DFT results

Calculations on rhombohedral GaIn$_{4}$N$_{3}$As$_{2}$ (No. 160) with r2SCAN yield a lowest optical phonon at the zone centre (negative if imaginary) of 28.30 cm⁻¹.
With PBEsol, we obtain for monoclinic CdGeAsSb (No. 9) (+2% biaxial (100) strain at constant perpendicular cell length) a mean distance to the nearest neighbour of 2.579 Å, a shortest distance from Ge to its first shell of neighbours of 2.496 Å and a longest distance from Ge to its first shell of neighbours of 2.675 Å.
Calculations on Ir2Si3 (P63/mmc) with r2SCAN yield a shear modulus of 62 GPa and a Young's modulus of 169 GPa.
Calculations on hexagonal InYSeS (No. 187) with r²SCAN+rVV10 yield an energy above hull of 73 meV/atom, a cohesive energy of 4.75 eV/atom and a density of 4.92 g/cm³.
With Stillinger-Weber (force field), we obtain for cinnabar CdTe (P3121) (+2.4% biaxial strain in the (10-10) plane, other dimensions held) a lowest optical phonon at the zone centre (negative if imaginary) of 32.76 cm⁻¹.
With r²SCAN shifted to the HSE06 gap, we obtain for cubic Na$_{3}$OI (No. 221) a refractive index at long wavelengths of 1.81, an electronic permittivity of 3.28, a refractive index at 589 nm of 1.87, a Abbe number of 20, an onset of direct absorption at 1 per μm of 3.50 eV and a theoretical onset above band gap of 0.02 eV.
Calculations on monoclinic intermetallic NiPtCu$_{2}$ (No. 12) with r²SCAN+rVV10 yield a density of states within about 0.4 eV of the Fermi level of 0.727 states/eV per atom, a spin polarisation near the Fermi level of -42.49 % and a largest spin moment on one atom of 0.495 μB.
Calculations on 1T-HfS$_{2}$ (at 8 GPa) with rVV10 yield a lowest optical phonon at the zone centre (negative if imaginary) of 161.2 cm⁻¹.
With optPBE-vdW, we obtain for rhombohedral intermetallic CsK$_{2}$Au$_{3}$Bi$_{2}$ (No. 166) an elastic Debye temperature of 115.9 K.
Calculations on tetragonal yttrium iridium silver carbide (Y$_{2}$IrAgC) (No. 123) with rMS-RPBEl yield a volume of 19.5 Å³/atom.
With r²SCAN+rVV10 with HSE06 band edges, we obtain for a Se vacancy defect in orthorhombic rubidium copper tantalum selenide (Rb$_{2}$CuTaSe$_{4}$) (No. 70) (remark: further charges may be stable) a transition level above valence band (+1/0) of 0.97 eV and a transition level below conduction band (+1/0) of 1.94 eV.
With r²SCAN+rVV10, we obtain for a random solid solution of MgTe$_{1-x}$O$_{x}$ (x = 0.021) (No. 186) a mixing energy of 17.8 meV/atom, an interaction parameter of 1.740 eV per shared site, a density of 3.80 g/cm³ and a volume above Vegard's law of -0.3 %.
With r²SCAN with spin–orbit coupling, we obtain for hole carriers in trigonal PtSeS (No. 156) (remark: The undoped crystal's own electrons and holes change the coefficient by 10 μV/K or more up to 10¹⁸ per cm³ at 300 K, up to 10¹⁹ at 600 K and up to 10²⁰ at 900 K, and the second set's often at heavier doping and lower temperature too. Those values, of which some even have their sign reversed, hang on the gap, and on giving electrons and holes the same relaxation time. r2SCAN usually makes a gap too narrow. HSE06 gives these bands a gap of 0.58 eV) a highest power factor over relaxation time (with a coefficient of at least 100 microvolt per K, 300 K) of 11 ×10¹⁰ W/(m K² s).
With r²SCAN+rVV10, we obtain for tetragonal Ba$_{4}$AsP$_{2}$ (No. 122) a theoretical band gap of 0.00 eV.
Calculations on a F vacancy defect in orthorhombic PtOF$_{2}$ (No. 29) (Wyckoff 4a, (x, y, z) = (0.15, 0.38, 0.12), μ$_{i}$ fixed by the compound's decomposition products) with r²SCAN+rVV10 with HSE06 band edges (remark: further charges may be stable) yield a formation energy with Fermi level in mid gap of 0.43 eV.
Calculations on orthorhombic lanthanum nickel silicide (La$_{4}$NiSi$_{3}$) (No. 25) with r2SCAN yield a density of 5.71 g/cm³.
With HSE06, we obtain for a (100) slab of triclinic C$_{14}$H$_{30}$CoN$_{2}$O$_{16}$ (No. 2) (outermost layer O, subsurface O and CH$_{4}$O, from the bulk band edges) a surface ionization energy of 6.81 eV.
Calculations on monoclinic BaCmF$_{5}$ (No. 15) with r²SCAN shifted to the HSE06 gap yield a refractive index at long wavelengths of 1.57, an electronic permittivity of 2.46, a refractive index at 589 nm of 1.58, a birefringence at long wavelengths of 0.016, a birefringence at 589 nm of 0.016 and a Abbe number of 98.
With r2SCAN, we obtain for tetragonal intermetallic CaLa$_{2}$Ir$_{2}$ (No. 127) a shear modulus of 23.0 GPa, a Young's modulus of 62.8 GPa, a Poisson ratio of 0.37, a density of 9.26 g/cm³, a hydrostatic bulk modulus of 77.9 GPa and a universal anisotropy index of 0.20.
Calculations on rhombohedral calcium zirconium arsenide (CaZrAs$_{2}$) (No. 160) with r2SCAN yield an interband ε2 (3 eV) of 8.6 and an interband ε2 (5 eV) of 8.9.
Calculations on a (100) slab of tetragonal intermetallic YNi$_{2}$Al$_{2}$ (No. 139) (3.9 Å thick film) with PBEsol yield a density of states within about 0.2 eV of the Fermi level of 1.098 states/eV per atom.
Calculations on tetragonal calcium copper fluoride (CaCuF$_{4}$) (No. 140) (element: Cu) with r²SCAN+U+V yield a mean U by linear response in r2SCAN of 6.33 eV and a mean V to the ligands by linear response in r2SCAN of 1.84 eV.
With r²SCAN+U shifted to the HSE06 gap, we obtain for YFeTeO6 (P-31c) a refractive index at long wavelengths of 1.94, an electronic permittivity of 3.78, a refractive index at 589 nm of 1.99, a birefringence at long wavelengths of 0.079, a birefringence at 589 nm of 0.089 and a Abbe number of 30.
With r²SCAN+rVV10, we obtain for GaS monolayer/Hf (0001) (remark: the sheet didn't stay whole) a unrelaxed work of separation of 5.50 J/m², a spacing of 1.85 Å, a work function of the contact of 4.60 eV and a change of vacuum level on adding the sheet of 0.417 eV.
Calculations on cubic intermetallic PtAg$_{3}$ (No. 221) with r2SCAN (remark: with spin-orbit coupling) yield an energy above competing phases of 37 meV/atom.
Calculations on La2Ru2Ga2C (C2/m) with r2SCAN yield a root mean square Fermi speed of 0.40 ×10⁶ m/s, a coupling weighted logarithmic mean phonon energy of 14 meV, a coupling weighted root mean square phonon energy of 25 meV, a lambda times mean square phonon energy of 270 meV², a phonon energy below which half of lambda lies of 12 meV and a highest phonon energy of 100 meV.
Calculations on tetragonal CdBeSi$_{2}$As$_{4}$ (No. 82) with r2SCAN yield a mean phonon frequency (Be) of 422 cm-1, a mean phonon frequency (Cd) of 115 cm-1, a mean phonon frequency (Si) of 337 cm-1 and a mean phonon frequency (As) of 180 cm-1.
Calculations on rhombohedral barium strontium platinum silicide (BaSrPtSi) (No. 160) with r²SCAN+rVV10 yield a permittivity at 633 nm (ε1) of -6.2 and a permittivity at 633 nm (ε2) of 8.5.
With HSE06, we obtain for monoclinic calcium neodymium niobium oxide (Ca$_{2}$NdNbO$_{6}$) (No. 7) (temperature: 300) a lattice thermal conductivity in its best direction at 300 K by the Boltzmann equation in HSE06 of 1.61 W/(m K), a mean lattice thermal conductivity with one isotope of each element at 300 K by the Boltzmann equation in HSE06 of 1.52 W/(m K), a share of the heat-carrying phonons' scattering that is by four-phonon collisions at 300 K by the Boltzmann equation in HSE06 of 23.0 %, a free path beyond which half of the heat is carried at 300 K by the Boltzmann equation in HSE06 of 12.3 nm, a lattice thermal conductivity along a at 300 K by the Boltzmann equation in HSE06 of 1.51 W/(m K) and a lattice thermal conductivity along b at 300 K by the Boltzmann equation in HSE06 of 1.46 W/(m K).
With BLYP, we obtain for otavite (CdCO$_{3}$) (No. 167) an elastic constant C33 of 90.2 GPa, an elastic constant C44 of 27.2 GPa and an elastic constant C66 of 38.1 GPa.
Calculations on orthorhombic tantalum tungsten silicide (TaWSi) (No. 46) with r²SCAN+rVV10 yield a density of states within about 0.2 eV of the Fermi level of 0.648 states/eV per atom.
With r2SCAN, we obtain for rock-salt YAs (No. 225) a rms displacement along one axis at 0 K (Y) of 0.038 Å and a rms displacement along one axis at 0 K (As) of 0.039 Å.